formula; space group; case; functional; remark; result
Zr2Se (zirconium selenide); #129; -; r2SCAN; -; "volume-normalized absorption cross section of a small nanosphere in water (400–700 nm) 16 μm²/μm³; volume-normalized absorption cross section of a small nanosphere in water (700–1350 nm) 5.5 μm²/μm³"
ZrTa2C3 (zirconium tantalum carbide); #164; spin-orbit: if heavy; Eliashberg theory (on r²SCAN's linear response, with PBEsol's spin-orbit correction); -; "superconducting transition temperature from isotropic Eliashberg theory 6.4 K; Tc (anisotropic Eliashberg, r2SCAN, any SOC correction included) 6.4 K; dimensionless e-ph coupling constant 0.69; logarithmic moment ω_log of the Eliashberg spectral function at the r2SCAN level, after any spin-orbit correction 25.6 meV; electronic heat capacity coefficient calculated with r2SCAN, after any correction for spin-orbit interaction 6.36 mJ/(mol K²); London magnetic penetration depth of the defect-free crystal (r2SCAN plus any SOC correction) 41 nm"
Ra2FeThO6 (radium iron thorium oxide); #225; -; r²SCAN+U; -; formation energy from the elements -2.85 eV per atom
Ca5Ga2N4 (calcium gallium nitride); #64; at T = 600 K; r2SCAN; "metallic, and in good metals electrons carry most of the heat; the lattice part leaves out scattering by electrons, so may be too high"; "intragrain lattice thermal conductivity along a for a grain size of 100 nm 2.0 W/m·K; intragrain lattice thermal conductivity along b for a grain size of 100 nm 2.0 W/m·K; lattice thermal conductivity κL of an individual 100 nm crystallite along the c axis 1.7 W/m·K"